Compound, Symmetry, Method, Remark, Result
Gd4NiGa6Si6, Im-3m, PBE+U, -, magnetic moment 0.00 μB/formula unit
Cu2Co, "P-3m1, no. 164", LDA, -, magnetic moment per formula unit 1.40 μB
GaBe2Ni4Mn, "P4/mmm, no. 123", r2SCAN, -, magnetic moment 5.19 μB/formula unit
Zn4TeS3, "Pmn21, no. 31", HSEsol, -, magnetic moment 0.00 μB per formula unit
FeOBr, "Pmmn, no. 59", r2SCAN+U+rVV10, -, total magnetic moment per formula unit 0.00 μB
IrCeSb, "Pnma, no. 62", r2SCAN, -, magnetic moment 0.00 μB per formula unit
USb2O6, "C2/m, no. 12", r2SCAN+rVV10, -, total magnetic moment 0.00 μB per formula unit
PdFe6LiN2, "Cmme, no. 67", r2SCAN, -, magnetic moment 16.80 μB/formula unit
UYBa2S6, "P21/c, no. 14", r2SCAN+rVV10, -, magnetic moment 0.00 μB/formula unit
Bi2Ba2O7, "Imma, no. 74", r2SCAN+rVV10, -, M_tot 0.00 μB per formula unit
InK3SbAs, "Pmc21, no. 26", r2SCAN, -, M_tot 0.00 μB per formula unit
Cu3Li2S3, "P-6m2, no. 187", r2SCAN, -, total spin moment 0.00 μB per formula unit
Nb3MnSe8, "P-3m1, no. 164", r2SCAN+rVV10, the magnetic order is undecided, M_tot 0.00 μB per formula unit
V2KRbH6, "P-6m2, no. 187", r2SCANh, -, magnetic moment 0.00 μB per formula unit
Co3Ge2, "P-6m2, no. 187", r2SCAN, other calculations of this phase find no net moment, magnetic moment 3.05 μB per formula unit
AlCuNb, "Amm2, no. 38", r2SCAN, -, magnetic moment 0.00 μB per formula unit